Calculated properties

| formula | symmetry | case | theory | result |
|---|---|---|---|---|
| Co4NiS8 | F-43m | - | HSE06 hybrid DFT | max abs(m) in Ni atomic spheres 1.30 Bohr magnetons; max abs(m) in S atomic spheres 0.12 Bohr magnetons |
| FePd6Al | Cmmm | - | r2SCAN meta-GGA | elastic constant C11 218 GPa; elastic constant C12 158 GPa; elastic constant C13 152 GPa; elastic constant C22 230 GPa; elastic constant C23 150 GPa; elastic constant C33 212 GPa |
| Mo3GeSi5 | I4mm | - | r2SCAN meta-GGA | formation enthalpy -0.39 eV/atom |
| Rb2CoF4 | I4/mmm | (001) surface, ending in RbF over CoF2 | r2SCAN+U | mean in-plane tensile surface stress 0.3 N/m |